InGa2AsSb2 (I-4m2, #119) / PET-MAD-S 1.6 (machine-learned potential) / volume of the conventional unit cell (Z = 2) 344.4 Å³ / volume per atom 28.70 Å³
AgH4WNS4 (I-4) / vdW-DF2 / unit cell volume (22 atoms) 408.3 Å³
AgRh7 (R-3m, #166) / DFT-PBEsol / unit-cell volume (hexagonal axes, 24 atoms) 332.4 Å³ / volume per atom 13.85 Å³
ZrTiGe2Si2 (C2) / DFT-r2SCAN / cell volume V 194.3 Å³ / number of atoms in the cell 12
cubic BaZrO3 (Pm-3m) / DFT (LDA) / unit cell volume 72.04 Å³ / number of atoms in the cell 5 / volume per atom 14.41 Å³
wurtzite-kesterite Ag2ZnSiS4 / r2SCAN+rVV10 / cell volume 328.5 Å³ / number of formula units Z 2
USn3 (P4/mmm, #123) / MACE-MPA-0 (machine-learned potential) / unit cell volume 100.7 Å³ / number of atoms in the cell 4
Np2MnIr3 (R-3m, #166) / DFT-r2SCAN / unit-cell volume (hexagonal axes) 323.5 Å³ / number of formula units Z 3